First-principles data

At the r²SCAN level, Sn7Fe5 in I4mm shows an energy above the ground-state hull of 156 meV atom⁻¹, an energy of cohesion of 3.69 eV atom⁻¹, an electronic density of states at the Fermi level N(E_F) of 0.51 per eV per atom, a bare Sommerfeld coefficient of 14.4 mJ/(mol K²), a ρ of 7.88 g/cm3 and a formation energy per atom including spin-orbit coupling of 0.158 eV atom⁻¹.

According to r²SCAN, RhTa2Zr2 in I4/mmm has an energy above the ground-state hull of 26 meV atom⁻¹, an energy of cohesion of 6.88 eV atom⁻¹, an electronic density of states at the Fermi level N(E_F) of 0.97 per eV per atom, a bare Sommerfeld coefficient of 11.50 mJ/(mol K²), a ρ of 11.5 g/cm3 and a formation energy per atom including spin-orbit coupling of -0.332 eV atom⁻¹.

According to r²SCAN, Fe12SiB5 in Immm has an energy above the ground-state hull of 102 meV atom⁻¹, an energy of cohesion of 5.24 eV atom⁻¹, an electronic density of states at the Fermi level N(E_F) of 0.60 per eV per atom, a bare Sommerfeld coefficient of 25.2 mJ/(mol K²) and a ρ of 7.18 g/cm3.

At the r²SCAN level, Cu2LaBaGe2 in P-3m1 shows an energy above the ground-state hull of 24 meV atom⁻¹, an energy of cohesion of 4.17 eV atom⁻¹, an electronic density of states at the Fermi level N(E_F) of 0.41 per eV per atom, a bare Sommerfeld coefficient of 5.76 mJ/(mol K²) and a ρ of 6.31 g/cm3.

According to r²SCAN, In2CoTi6 in P-62m has an energy above the ground-state hull of 57 meV atom⁻¹, an energy of cohesion of 4.38 eV atom⁻¹, an electronic density of states at the Fermi level N(E_F) of 1.12 per eV per atom, a bare Sommerfeld coefficient of 23.76 mJ/(mol K²) and a ρ of 6.02 g/cm3.

At the r²SCAN level, Cu2AuZn in Pmm2 shows an energy above the ground-state hull of 29 meV atom⁻¹, an energy of cohesion of 3.27 eV atom⁻¹, an electronic density of states at the Fermi level N(E_F) of 0.28 per eV per atom, a bare Sommerfeld coefficient of 2.60 mJ/(mol K²), a ρ of 11.93 g/cm3 and a formation energy per atom including spin-orbit coupling of -0.103 eV atom⁻¹.

At the r²SCAN level, Pt6CaB4 in P-3m1 shows an energy above the ground-state hull of 84 meV atom⁻¹, an energy of cohesion of 5.99 eV atom⁻¹, an electronic density of states at the Fermi level N(E_F) of 0.28 per eV per atom, a bare Sommerfeld coefficient of 7.3 mJ/(mol K²), a ρ of 12.23 g/cm3 and a formation energy per atom including spin-orbit coupling of -0.420 eV atom⁻¹.

At the r²SCAN level, SnMn3Zr2 in P6_3/mmc shows an energy above the ground-state hull of 18 meV atom⁻¹, an energy of cohesion of 4.35 eV atom⁻¹, an electronic density of states at the Fermi level N(E_F) of 0.52 per eV per atom, a bare Sommerfeld coefficient of 7.38 mJ/(mol K²), a ρ of 7.01 g/cm3 and a formation energy per atom including spin-orbit coupling of -0.292 eV atom⁻¹.

At the r²SCAN level, Ir2RhY3 in P4/mmm shows an energy above the ground-state hull of 11 meV atom⁻¹, an energy of cohesion of 6.21 eV atom⁻¹, an electronic density of states at the Fermi level N(E_F) of 0.30 per eV per atom, a bare Sommerfeld coefficient of 4.26 mJ/(mol K²), a ρ of 10.46 g/cm3 and a formation energy per atom including spin-orbit coupling of -0.852 eV atom⁻¹.

According to r²SCAN, ZnRhCoZr in F-43m has an energy above the ground-state hull of 60 meV atom⁻¹, an energy of cohesion of 4.83 eV atom⁻¹, an electronic density of states at the Fermi level N(E_F) of 0.30 per eV per atom, a bare Sommerfeld coefficient of 2.88 mJ/(mol K²) and a ρ of 9.00 g/cm3.

At the r²SCAN level, HfZr3C2 in P-3m1 shows an energy above the ground-state hull of 53 meV atom⁻¹, an energy of cohesion of 7.14 eV atom⁻¹, an electronic density of states at the Fermi level N(E_F) of 0.55 per eV per atom, a bare Sommerfeld coefficient of 7.80 mJ/(mol K²), a ρ of 7.69 g/cm3 and a formation energy per atom including spin-orbit coupling of -0.700 eV atom⁻¹.

According to r²SCAN, Ni3FeZr2 in R-3m has an energy above the ground-state hull of 83 meV atom⁻¹, an energy of cohesion of 5.30 eV atom⁻¹, an electronic density of states at the Fermi level N(E_F) of 0.94 per eV per atom, a bare Sommerfeld coefficient of 13.32 mJ/(mol K²) and a ρ of 8.08 g/cm3.

At the r²SCAN level, Ni6AlB3 in Cmc21 shows an energy above the ground-state hull of 81 meV atom⁻¹, an energy of cohesion of 5.30 eV atom⁻¹, an electronic density of states at the Fermi level N(E_F) of 0.41 per eV per atom, a bare Sommerfeld coefficient of 9.6 mJ/(mol K²) and a ρ of 7.17 g/cm3.

At the r²SCAN level, Ir3Rh7 in C2/m shows an energy above the ground-state hull of 9 meV atom⁻¹, an energy of cohesion of 5.96 eV atom⁻¹, an electronic density of states at the Fermi level N(E_F) of 1.13 per eV per atom, a bare Sommerfeld coefficient of 26.5 mJ/(mol K²), a ρ of 15.55 g/cm3 and a formation energy per atom including spin-orbit coupling of -0.025 eV atom⁻¹.

According to r²SCAN, TiFePd4 in Cmmm has an energy above the ground-state hull of 73 meV atom⁻¹, an energy of cohesion of 4.70 eV atom⁻¹, an electronic density of states at the Fermi level N(E_F) of 0.56 per eV per atom, a bare Sommerfeld coefficient of 7.98 mJ/(mol K²) and a ρ of 10.06 g/cm3.

According to r²SCAN, GaInCa in C2/m has an energy above the ground-state hull of 58 meV atom⁻¹, an energy of cohesion of 2.98 eV atom⁻¹, an electronic density of states at the Fermi level N(E_F) of 0.37 per eV per atom, a bare Sommerfeld coefficient of 2.61 mJ/(mol K²) and a ρ of 5.16 g/cm3.

According to r²SCAN, Lu3Be2Si4 in C2/m has an energy above the ground-state hull of 0.0 meV atom⁻¹, an energy of cohesion of 5.04 eV atom⁻¹, an electronic density of states at the Fermi level N(E_F) of 0.23 per eV per atom, a bare Sommerfeld coefficient of 4.95 mJ/(mol K²) and a ρ of 7.33 g/cm3.

At the r²SCAN level, RhCoMn2As2 in Pm shows an energy above the ground-state hull of 23 meV atom⁻¹, an energy of cohesion of 4.13 eV atom⁻¹, an electronic density of states at the Fermi level N(E_F) of 0.46 per eV per atom, a bare Sommerfeld coefficient of 6.48 mJ/(mol K²) and a ρ of 8.25 g/cm3.

According to r²SCAN, CeEuNi2Sn4 in Amm2 has an energy above the ground-state hull of 1 meV atom⁻¹, an energy of cohesion of 4.16 eV atom⁻¹, an electronic density of states at the Fermi level N(E_F) of 0.60 per eV per atom, a bare Sommerfeld coefficient of 11.28 mJ/(mol K²), a ρ of 7.90 g/cm3 and a formation energy per atom including spin-orbit coupling of -0.600 eV atom⁻¹.

According to r²SCAN, Sn2FeNb in I4mm has an energy above the ground-state hull of 126 meV atom⁻¹, an energy of cohesion of 4.36 eV atom⁻¹, an electronic density of states at the Fermi level N(E_F) of 0.55 per eV per atom, a bare Sommerfeld coefficient of 5.16 mJ/(mol K²), a ρ of 8.12 g/cm3 and a formation energy per atom including spin-orbit coupling of 0.042 eV atom⁻¹.

According to r²SCAN, Sn4Ag3PdSr2 in P-4m2 has an energy above the ground-state hull of 38 meV atom⁻¹, an energy of cohesion of 3.37 eV atom⁻¹, an electronic density of states at the Fermi level N(E_F) of 0.45 per eV per atom, a bare Sommerfeld coefficient of 10.6 mJ/(mol K²), a ρ of 7.17 g/cm3 and a formation energy per atom including spin-orbit coupling of -0.438 eV atom⁻¹.

According to r²SCAN, La3CO2 in Fddd has an energy above the ground-state hull of 0.0 meV atom⁻¹, an energy of cohesion of 6.35 eV atom⁻¹, an electronic density of states at the Fermi level N(E_F) of 0.24 per eV per atom, a bare Sommerfeld coefficient of 3.42 mJ/(mol K²) and a ρ of 6.92 g/cm3.

At the r²SCAN level, IrLa4 in I4_1/amd shows an energy above the ground-state hull of 0.0 meV atom⁻¹, an energy of cohesion of 5.01 eV atom⁻¹, an electronic density of states at the Fermi level N(E_F) of 0.94 per eV per atom, a bare Sommerfeld coefficient of 11.15 mJ/(mol K²), a ρ of 7.04 g/cm3 and a formation energy per atom including spin-orbit coupling of -0.429 eV atom⁻¹.

According to r²SCAN, RhNi3Y2 in R-3m has an energy above the ground-state hull of 36 meV atom⁻¹, an energy of cohesion of 5.09 eV atom⁻¹, an electronic density of states at the Fermi level N(E_F) of 0.98 per eV per atom, a bare Sommerfeld coefficient of 13.86 mJ/(mol K²) and a ρ of 8.05 g/cm3.